Compound; Space group; Theory; Total spin moment per formula unit [μB]
KFe₂Se₃; Cmcm, orthorhombic; r²SCAN; 0.00
GdHfAl₆; I4mm, tetragonal; r²SCAN; 0.00
zinc silicon diarsenide; P-42c, tetragonal; r2SCAN+rVV10; 0.00
LaY3P4; Cmmm; r2SCAN+rVV10; 0.00